Simulation summary

We ran DFT-r2SCAN on cubic MgZrCoPt (F-43m, cubic) and found that its unscreened Drude plasma energy is 3.85 eV, its lowest-energy plasmon is 13.96 eV, its solar absorptance of an opaque sample is 48 %, its fraction of daylight transmitted by a 10-nm-thick film is 21 % and its average interband ε₂ between 800 and 2500 nm is 20.
When tetragonal La2Cu (I4/mmm, tetragonal) is calculated with DFT-r2SCAN, the unscreened Drude plasma energy is 4.05 eV, the minimum unscreened plasma energy over polarizations is 3.20 eV, the lowest-energy plasmon is 9.90 eV, the −ε′/ε″ (633 nm) is 0.40, the solar absorptance of an opaque sample is 38 % and the fraction of daylight transmitted by a 10-nm-thick film is 26 %.
We ran DFT-r2SCAN on Ba3Si5 (Cmcm) and found that its unscreened Drude plasma energy is 2.21 eV, its minimum unscreened plasma energy over polarizations is 2.07 eV, its lowest-energy plasmon is 11.56 eV, its solar absorptance of an opaque sample is 61 %, its fraction of daylight transmitted by a 10-nm-thick film is 41 % and its hyperbolic bandwidth is 0.00 eV.
When tetragonal MoPd3Pt4 (I4/mmm, tetragonal) is calculated with DFT-r2SCAN, the unscreened Drude plasma energy is 4.39 eV, the minimum unscreened plasma energy over polarizations is 3.66 eV, the −ε′/ε″ (633 nm) is 0.62, the solar absorptance of an opaque sample is 27 %, the fraction of daylight transmitted by a 10-nm-thick film is 15 % and the hyperbolic bandwidth is 0.00 eV.
When tetragonal SrAgBi2 (P4/nmm, tetragonal) is calculated with r2SCAN+rVV10, the unscreened Drude plasma energy is 4.40 eV, the minimum unscreened plasma energy over polarizations is 2.95 eV, the lowest-energy plasmon is 2.30 eV, the transparency window width above the plasmon energy is 0.00 eV, the −ε′/ε″ (633 nm) is 1.3 and the solar absorptance of an opaque sample is 36 %.
When hexagonal Sc6CuSn2 (P-62m, hexagonal) is calculated with DFT-r2SCAN, the unscreened Drude plasma energy is 2.89 eV, the minimum unscreened plasma energy over polarizations is 1.44 eV, the lowest-energy plasmon is 13.91 eV, the solar absorptance of an opaque sample is 50 %, the fraction of daylight transmitted by a 10-nm-thick film is 34 % and the hyperbolic bandwidth is 0.00 eV.
When tetragonal WMnPd6 (P4/mmm, tetragonal) is calculated with DFT-r2SCAN, the unscreened Drude plasma energy is 2.69 eV, the minimum unscreened plasma energy over polarizations is 1.81 eV, the lowest-energy plasmon is 8.83 eV, the solar absorptance of an opaque sample is 36 %, the fraction of daylight transmitted by a 10-nm-thick film is 12 % and the hyperbolic bandwidth is 0.00 eV.
When orthorhombic LaAg5Al7 (Imm2, orthorhombic) is calculated with DFT-r2SCAN, the unscreened Drude plasma energy is 4.66 eV, the minimum unscreened plasma energy over polarizations is 4.23 eV, the lowest-energy plasmon is 12.78 eV, the −ε′/ε″ (633 nm) is 0.16, the solar absorptance of an opaque sample is 35 % and the fraction of daylight transmitted by a 10-nm-thick film is 15 %.
When rock salt CeP is calculated with r2SCAN+rVV10, the unscreened Drude plasma energy is 2.11 eV, the lowest-energy plasmon is 11.13 eV, the solar absorptance of an opaque sample is 65 %, the fraction of daylight transmitted by a 10-nm-thick film is 38 % and the average interband ε₂ between 800 and 2500 nm is 6.2.
We ran DFT-r2SCAN on Sc2Zn5Ga (Cmcm) and found that its unscreened Drude plasma energy is 3.60 eV, its minimum unscreened plasma energy over polarizations is 3.21 eV, its lowest-energy plasmon is 13.41 eV, its −ε′/ε″ (633 nm) is 0.45, its solar absorptance of an opaque sample is 39 % and its fraction of daylight transmitted by a 10-nm-thick film is 33 %.
We ran DFT-r2SCAN on L10 PdAu (P4/mmm, tetragonal) and found that its unscreened Drude plasma energy is 6.57 eV, its minimum unscreened plasma energy over polarizations is 6.17 eV, its lowest-energy plasmon is 23.20 eV, its −ε′/ε″ (633 nm) is 0.44, its solar absorptance of an opaque sample is 34 % and its fraction of daylight transmitted by a 10-nm-thick film is 29 %.
We ran DFT-r2SCAN on orthorhombic Sc3InO (Imma, orthorhombic) and found that its unscreened Drude plasma energy is 2.04 eV, its minimum unscreened plasma energy over polarizations is 1.63 eV, its lowest-energy plasmon is 9.09 eV, its solar absorptance of an opaque sample is 49 %, its fraction of daylight transmitted by a 10-nm-thick film is 31 % and its hyperbolic bandwidth is 0.00 eV.
We ran DFT-r2SCAN on tetragonal PrCuAl3 (I4mm, tetragonal) and found that its unscreened Drude plasma energy is 4.57 eV, its minimum unscreened plasma energy over polarizations is 4.02 eV, its lowest-energy plasmon is 13.90 eV, its solar absorptance of an opaque sample is 40 %, its fraction of daylight transmitted by a 10-nm-thick film is 18 % and its hyperbolic bandwidth is 0.00 eV.
We ran DFT-r2SCAN on tetragonal MgGa2Bi (P4/mmm, tetragonal) and found that its unscreened Drude plasma energy is 7.66 eV, its minimum unscreened plasma energy over polarizations is 7.53 eV, its lowest-energy plasmon is 13.32 eV, its −ε′/ε″ (633 nm) is 0.71, its solar absorptance of an opaque sample is 22 % and its fraction of daylight transmitted by a 10-nm-thick film is 12 %.
We ran DFT-r2SCAN on orthorhombic CuAuIn2 (Amm2, orthorhombic) and found that its unscreened Drude plasma energy is 8.03 eV, its minimum unscreened plasma energy over polarizations is 7.89 eV, its lowest-energy plasmon is 10.86 eV, its −ε′/ε″ (633 nm) is 0.93, its solar absorptance of an opaque sample is 19 % and its fraction of daylight transmitted by a 10-nm-thick film is 18 %.
When cubic CaYAgSn (F-43m, cubic) is calculated with DFT-r2SCAN, the unscreened Drude plasma energy is 3.60 eV, the lowest-energy plasmon is 11.47 eV, the solar absorptance of an opaque sample is 48 %, the fraction of daylight transmitted by a 10-nm-thick film is 30 % and the average interband ε₂ between 800 and 2500 nm is 19.
When orthorhombic NiAgIn (Cmcm, orthorhombic) is calculated with DFT-r2SCAN, the unscreened Drude plasma energy is 6.31 eV, the minimum unscreened plasma energy over polarizations is 5.62 eV, the lowest-energy plasmon is 11.43 eV, the −ε′/ε″ (633 nm) is 0.13, the solar absorptance of an opaque sample is 37 % and the fraction of daylight transmitted by a 10-nm-thick film is 31 %.
When tetragonal Zr2Zn2Al (P4/mbm, tetragonal) is calculated with DFT-r2SCAN, the unscreened Drude plasma energy is 3.31 eV, the minimum unscreened plasma energy over polarizations is 3.14 eV, the lowest-energy plasmon is 15.34 eV, the solar absorptance of an opaque sample is 44 %, the fraction of daylight transmitted by a 10-nm-thick film is 21 % and the hyperbolic bandwidth is 0.00 eV.
When rhombohedral Au5Sn4Sb (R-3m, rhombohedral) is calculated with DFT-r2SCAN, the unscreened Drude plasma energy is 8.32 eV, the minimum unscreened plasma energy over polarizations is 7.96 eV, the lowest-energy plasmon is 10.19 eV, the −ε′/ε″ (633 nm) is 1.5, the solar absorptance of an opaque sample is 14 % and the fraction of daylight transmitted by a 10-nm-thick film is 17 %.
When tetragonal BaZn9Al2 (I4_1/amd, tetragonal) is calculated with DFT-r2SCAN, the unscreened Drude plasma energy is 4.28 eV, the minimum unscreened plasma energy over polarizations is 3.86 eV, the lowest-energy plasmon is 11.72 eV, the −ε′/ε″ (633 nm) is 0.55, the solar absorptance of an opaque sample is 27 % and the fraction of daylight transmitted by a 10-nm-thick film is 12 %.
When BaNdMn2O6 (P4/mmm) is calculated with r2SCAN+U, the unscreened Drude plasma energy is 3.53 eV, the solar absorptance of an opaque sample is 69 %, the fraction of daylight transmitted by a 10-nm-thick film is 78 %, the hyperbolic bandwidth is 0.00 eV and the average interband ε₂ between 800 and 2500 nm is 2.8.
When orthorhombic ScRuP (Pnma, orthorhombic) is calculated with DFT-r2SCAN, the unscreened Drude plasma energy is 2.30 eV, the minimum unscreened plasma energy over polarizations is 2.04 eV, the lowest-energy plasmon is 20.23 eV, the solar absorptance of an opaque sample is 50 %, the fraction of daylight transmitted by a 10-nm-thick film is 25 % and the hyperbolic bandwidth is 0.00 eV.
When tetragonal CrMnAl2 (P4mm, tetragonal) is calculated with DFT-r2SCAN, the unscreened Drude plasma energy is 3.24 eV, the minimum unscreened plasma energy over polarizations is 1.83 eV, the lowest-energy plasmon is 18.07 eV, the solar absorptance of an opaque sample is 46 %, the fraction of daylight transmitted by a 10-nm-thick film is 21 % and the hyperbolic bandwidth is 0.00 eV.
We ran DFT-r2SCAN on Zr5Ir6In (Immm) and found that its unscreened Drude plasma energy is 3.79 eV, its minimum unscreened plasma energy over polarizations is 2.71 eV, its lowest-energy plasmon is 13.65 eV, its solar absorptance of an opaque sample is 43 %, its fraction of daylight transmitted by a 10-nm-thick film is 21 % and its hyperbolic bandwidth is 0.00 eV.
We ran r2SCAN+rVV10 on monoclinic In3Ga2Bi2 (C2/m, monoclinic) and found that its unscreened Drude plasma energy is 5.52 eV, its minimum unscreened plasma energy over polarizations is 4.91 eV, its lowest-energy plasmon is 12.49 eV, its −ε′/ε″ (633 nm) is 0.71, its solar absorptance of an opaque sample is 25 % and its fraction of daylight transmitted by a 10-nm-thick film is 13 %.
We ran DFT-r2SCAN on cubic MnCo3 (Fm-3m, cubic) and found that its unscreened Drude plasma energy is 6.16 eV, its lowest-energy plasmon is 7.41 eV, its −ε′/ε″ (633 nm) is 0.61, its solar absorptance of an opaque sample is 35 %, its fraction of daylight transmitted by a 10-nm-thick film is 23 % and its average interband ε₂ between 800 and 2500 nm is 28.
When tetragonal Ca2Ag3Al4Sn (P-4m2, tetragonal) is calculated with DFT-r2SCAN, the unscreened Drude plasma energy is 5.12 eV, the minimum unscreened plasma energy over polarizations is 4.26 eV, the lowest-energy plasmon is 12.34 eV, the solar absorptance of an opaque sample is 37 %, the fraction of daylight transmitted by a 10-nm-thick film is 22 % and the hyperbolic bandwidth is 0.00 eV.
We ran DFT-r2SCAN on TaNiPt (Ama2) and found that its unscreened Drude plasma energy is 3.90 eV, its minimum unscreened plasma energy over polarizations is 3.57 eV, its lowest-energy plasmon is 15.76 eV, its solar absorptance of an opaque sample is 50 %, its fraction of daylight transmitted by a 10-nm-thick film is 17 % and its hyperbolic bandwidth is 0.00 eV.
When orthorhombic Hf3PdPt2ZnIn2 (Amm2, orthorhombic) is calculated with DFT-r2SCAN, the unscreened Drude plasma energy is 3.20 eV, the minimum unscreened plasma energy over polarizations is 0.85 eV, the lowest-energy plasmon is 13.33 eV, the solar absorptance of an opaque sample is 46 %, the fraction of daylight transmitted by a 10-nm-thick film is 18 % and the hyperbolic bandwidth is 0.55 eV.
When orthorhombic Sc2ZnGa5 (Pbam, orthorhombic) is calculated with DFT-r2SCAN, the unscreened Drude plasma energy is 5.67 eV, the minimum unscreened plasma energy over polarizations is 5.44 eV, the lowest-energy plasmon is 14.56 eV, the −ε′/ε″ (633 nm) is 0.10, the solar absorptance of an opaque sample is 34 % and the fraction of daylight transmitted by a 10-nm-thick film is 9 %.
We ran DFT-r2SCAN on Hf2NbMn (P4/mmm) and found that its unscreened Drude plasma energy is 4.38 eV, its minimum unscreened plasma energy over polarizations is 2.53 eV, its lowest-energy plasmon is 18.78 eV, its −ε′/ε″ (633 nm) is 0.44, its solar absorptance of an opaque sample is 37 % and its fraction of daylight transmitted by a 10-nm-thick film is 32 %.
We ran DFT-r2SCAN on tetragonal Ca2LaAg3 (P4/mmm, tetragonal) and found that its unscreened Drude plasma energy is 4.52 eV, its minimum unscreened plasma energy over polarizations is 3.90 eV, its lowest-energy plasmon is 10.26 eV, its −ε′/ε″ (633 nm) is 0.61, its solar absorptance of an opaque sample is 34 % and its fraction of daylight transmitted by a 10-nm-thick film is 43 %.